First-principles data

When Sr2Th2GeSe3 (#139) is calculated with r2SCAN, the unit-cell volume is 454.4 Å³, the number of formula units Z is 2 and the volume per atom is 28.40 Å³.
When LiAlTe2 (#166) is calculated with PBE+D3(BJ), the volume of the unit cell (hexagonal axes) is 278.4 Å³ and the number of atoms in the cell is 12.
We ran r2SCAN on In2Te5 (#87) and found that its cell volume V (Z = 2) is 505.6 Å³.
When Mg2CdZnO4 (#115) is calculated with OFR2, the conventional cell volume is 102.1 Å³ and the number of formula units Z is 1.
When AgGaOTe (R3m) is calculated with LDA, the unit cell volume (hexagonal axes) is 213.8 Å³ and the number of atoms in the cell is 12.
When GaAlInBP4 (#6) is calculated with HSE06, the unit cell volume (Z = 1) is 153.9 Å³ and the volume per atom is 19.24 Å³.
We ran PBEsol+D3(BJ) on chalcopyrite AgAlS2 (#122) and found that its conventional cell volume is 325.7 Å³, its number of atoms in the cell is 16 and its volume per atom is 20.36 Å³.
When Ta5Rh (#65) is calculated with r2SCAN+SOC, the volume of the conventional unit cell (Z = 2) is 206.1 Å³.
When Al2SiO5 (#55) is calculated with r2SCAN, the cell volume V is 148.6 Å³, the number of atoms in the cell is 16 and the volume per atom is 9.290 Å³.
When CsAgCl2 (#63) is calculated with HSEsol, the unit cell volume is 462.1 Å³ and the number of atoms in the cell is 16.
We ran r2SCAN on FeV2Si2 (#127) and found that its unit cell volume is 126.4 Å³ and its number of atoms in the cell is 10.
We ran PBE on Hg2SSe (#156) and found that its conventional cell volume is 115.8 Å³ and its number of formula units Z is 1.
We ran r2SCAN on BaPb2Nb2O8 (#160) and found that its volume of the unit cell (hexagonal axes, Z = 3) is 664.5 Å³.
When Gd2Ir3Pt (#166) is calculated with r2SCAN, the conventional cell volume (hexagonal axes) is 327.8 Å³, the number of formula units Z is 3 and the volume per atom is 18.21 Å³.
When TaMoMn4Al2 (#123) is calculated with r2SCAN, the unit cell volume is 116.6 Å³ and the number of formula units Z is 1.
We ran r2SCAN on Al2B3P4Sb (#160) and found that its unit cell volume (hexagonal axes) is 493.7 Å³ and its number of formula units Z is 3.
When TiInO3 (#161) is calculated with SevenNet-l3i5 (machine-learned potential), the unit cell volume (hexagonal axes, 30 atoms) is 361.6 Å³ and the volume per atom is 12.05 Å³.
When Sc7GaN8 (#139) is calculated with PBEsol, the conventional cell volume is 351.1 Å³ and the number of formula units Z is 2.
We ran r2SCAN on Pb3SSe2 (#71) and found that its cell volume V is 342.3 Å³ and its number of atoms in the cell is 12.
We ran r2SCAN on Na2MgFeH6 (P-3m1) and found that its volume of the conventional unit cell (Z = 1) is 112.6 Å³.
We ran r2SCANh on Sr4MgCdP2As2 (Pm) and found that its unit cell volume is 281.5 Å³, its number of atoms in the cell is 10 and its volume per atom is 28.15 Å³.
We ran PET-OMat-S (machine-learned potential) on BaVN3 (#63) and found that its unit cell volume (20 atoms) is 321.0 Å³.
We ran PBE+D3(BJ) on 1T-TaS2 and found that its unit cell volume (3 atoms) is 55.62 Å³ and its volume per atom is 18.54 Å³.
When rutile NiF2 is calculated with HSE06, the unit cell volume is 67.44 Å³, the number of atoms in the cell is 6 and the volume per atom is 11.24 Å³.